| formula | space group | case | theory | remark | result | expt. |
|---|---|---|---|---|---|---|
| SrAu2Bi | Fm-3m | - | r2SCAN+rVV10 | - | energy above hull 133 meV/atom; cohesive energy 3.53 eV/atom; states at Fermi level 0.51 per eV per atom; unenhanced Sommerfeld coefficient 4.84 mJ/(mol K²); density 11.76 g/cm³; formation energy with spin-orbit coupling -0.471 eV/atom | - |
| Si0.92La0.08O0.518N0.962 glass | - | - | r2SCAN+rVV10 | a learned potential made the glass | vibrational entropy at 300 K 1.43 k_B per atom; zero-point energy 106 meV/atom | - |
| YZrPt6 | P4/mmm | - | DFT (r2SCAN) | - | energy above hull 0.0 meV/atom; cohesive energy 6.59 eV/atom; states at Fermi level 0.40 per eV per atom; unenhanced Sommerfeld coefficient 7.60 mJ/(mol K²); density 16.78 g/cm³; formation energy with spin-orbit coupling -1.069 eV/atom | - |
| IrAl7 | Cmmm | - | DFT-PBEsol | - | lowest optical phonon at the zone centre (negative if imaginary) 96.86 cm⁻¹; mean linear thermal expansion coefficient at 300 K 16.21 10⁻⁶/K; mean Grüneisen parameter at 300 K 2.335; heat capacity at constant pressure at 300 K 187.44 J/(mol K); entropy at 298.15 K 219.76 J/(mol K) | - |
| ordered MgGa0.5Al0.5 | C2/m | - | DFT (r2SCAN) | - | energy above hull 55 meV/atom; cohesive energy 2.52 eV/atom; states at Fermi level 0.34 per eV per atom; unenhanced Sommerfeld coefficient 1.62 mJ/(mol K²); density 3.23 g/cm³ | - |
| Pd2CuAg6 | C2/m | - | DFT (r2SCAN) | - | energy above hull 62 meV/atom; cohesive energy 3.27 eV/atom; states at Fermi level 0.29 per eV per atom; unenhanced Sommerfeld coefficient 6.03 mJ/(mol K²); density 10.6 g/cm³ | - |
| Ti6RhIr5 | C2/m | - | DFT (r2SCAN) | - | energy above hull 15 meV/atom; cohesive energy 6.68 eV/atom; states at Fermi level 0.73 per eV per atom; unenhanced Sommerfeld coefficient 20.6 mJ/(mol K²); density 12.61 g/cm³; formation energy with spin-orbit coupling -0.915 eV/atom | - |
| ordered YPt2Ge1.5Si0.5 | P-4m2 | - | DFT (r2SCAN) | - | energy above hull 20 meV/atom; cohesive energy 5.71 eV/atom; states at Fermi level 0.46 per eV per atom; unenhanced Sommerfeld coefficient 5.40 mJ/(mol K²); density 11.04 g/cm³; formation energy with spin-orbit coupling -0.969 eV/atom | - |
| Pt | - | spin-orbit: if heavy | Eliashberg theory (on r2SCAN's linear response, with PBEsol's spin-orbit correction) | - | superconducting temperature by isotropic Eliashberg theory in r2SCAN, with any correction for spin-orbit coupling 1.4 K; superconducting temperature by anisotropic Eliashberg theory in r2SCAN, with any correction for spin-orbit coupling 2.0 K; electron-phonon coupling λ in r2SCAN, with any correction for spin-orbit coupling 0.58; logarithmic mean energy of the phonons that couple in r2SCAN, with any correction for spin-orbit coupling 10.2 meV; Sommerfeld coefficient γ in r2SCAN, with any correction for spin-orbit coupling 6.35 mJ/(mol K²); London penetration depth without defects in r2SCAN, with any correction for spin-orbit coupling 33 nm | Sommerfeld coefficient 6.8 mJ/(mol K²) (low-temperature calorimetry) |
| Pt8In | I4/mmm | - | DFT (r2SCAN) | - | energy above hull 0.0 meV/atom; cohesive energy 5.51 eV/atom; states at Fermi level 1.05 per eV per atom; unenhanced Sommerfeld coefficient 22.23 mJ/(mol K²); density 19.73 g/cm³; formation energy with spin-orbit coupling -0.180 eV/atom | - |
| Be7BO7N | P3m1 | - | r2SCAN, harmonic, at constant volume | - | harmonic heat capacity at 298 K by r2SCAN 192 J/(mol K) | - |
| Sc6Bi3As2Te | C2/m | - | DFT (r2SCAN) | - | energy above hull 55 meV/atom; cohesive energy 4.41 eV/atom; states at Fermi level 0.28 per eV per atom; unenhanced Sommerfeld coefficient 7.8 mJ/(mol K²); density 6.63 g/cm³; formation energy with spin-orbit coupling -1.147 eV/atom | - |
| Sr2TiNbO6 | I4/m | - | PET-OMAD-S (machine-learned potential) | - | entropy at 298.15 K 216.4 J/(mol K) | - |
| double perovskite LiPr2OsO6 | - | - | DFT (r2SCAN) | - | isochoric heat capacity (50 K) 34 J/(mol K); isochoric heat capacity (100 K) 84 J/(mol K); isochoric heat capacity (200 K) 159 J/(mol K); isochoric heat capacity (298 K) 197 J/(mol K); isochoric heat capacity (600 K) 234 J/(mol K); isochoric heat capacity (1000 K) 244 J/(mol K) | - |
| Hg2WO4 | C2/c | - | r2SCAN+rVV10 | - | vibrational entropy (50 K) 36.4 J/(mol K); vibrational entropy (100 K) 81.2 J/(mol K); vibrational entropy (200 K) 151.2 J/(mol K); vibrational entropy (298 K) 203.0 J/(mol K); vibrational entropy (600 K) 310.1 J/(mol K); vibrational entropy (1000 K) 395.5 J/(mol K) | Hg2WO4 (phase not stated): standard entropy 222 J/(mol K) (298 K) |
| VIrB3 | Cmcm | - | DFT (r2SCAN) | - | energy above hull 102 meV/atom; cohesive energy 6.54 eV/atom; states at Fermi level 0.31 per eV per atom; unenhanced Sommerfeld coefficient 3.70 mJ/(mol K²); density 10.38 g/cm³; formation energy with spin-orbit coupling -0.457 eV/atom | - |
| ZrTi5N8 | Cmmm | - | PBEsol+DMFT | - | electronic heat capacity coefficient γ 4.12 mJ/(mol K²) | - |
| LaAuSn | F-43m | - | DFT (r2SCAN) | - | vibrational entropy (50 K) 24.9 J/(mol K); vibrational entropy (100 K) 61.5 J/(mol K); vibrational entropy (200 K) 108.6 J/(mol K); vibrational entropy (298 K) 137.4 J/(mol K); vibrational entropy (600 K) 189.3 J/(mol K); vibrational entropy (1000 K) 227.4 J/(mol K) | - |
| Cu10Sn3 with 4/20 substitution of Cu atoms by Pt and 1/6 substitution of Sn atoms by Pb | - | - | DFT (r2SCAN) | it fails the test of stability | volume change on forming from the elements -7.97 %; heat of formation -0.108 eV/atom; energy above competing phases 0.10 eV/atom | - |
| Sc6CrRu5 | Cmmm | - | DFT (r2SCAN) | - | energy above hull 16 meV/atom; cohesive energy 5.43 eV/atom; states at Fermi level 0.51 per eV per atom; unenhanced Sommerfeld coefficient 14.4 mJ/(mol K²); density 6.86 g/cm³ | - |
| HfNi2B4 | Immm | - | DFT (r2SCAN) | - | energy above hull 106 meV/atom; cohesive energy 6.27 eV/atom; states at Fermi level 0.40 per eV per atom; unenhanced Sommerfeld coefficient 6.65 mJ/(mol K²); density 9.03 g/cm³; formation energy with spin-orbit coupling -0.494 eV/atom | - |
| TaAu2Pd | Pmmn | on the lattice of TaPt2Pd | PBEsol+DMFT | - | electronic heat capacity coefficient γ 5.896 mJ/(mol K²) | - |
| YTi2Zn9 | R-3m | - | DFT (r2SCAN) | - | energy above hull 12 meV/atom; cohesive energy 2.53 eV/atom; states at Fermi level 0.33 per eV per atom; unenhanced Sommerfeld coefficient 9.4 mJ/(mol K²); density 6.86 g/cm³ | - |
| BaSrAu | C2/m | - | r2SCAN+rVV10 | - | energy above hull 26 meV/atom; cohesive energy 3.18 eV/atom; states at Fermi level 0.80 per eV per atom; unenhanced Sommerfeld coefficient 5.67 mJ/(mol K²); density 6.19 g/cm³; formation energy with spin-orbit coupling -0.518 eV/atom | - |